Simulation summary

DFT (r2SCAN) predicts that Na2SnTeO6 in P21/c has a unit cell volume (20 atoms) of 228.2 Å³. r2SCAN+U gives Mg5FeO6 in C2/m a unit-cell volume (Z = 2) of 227.0 Å³.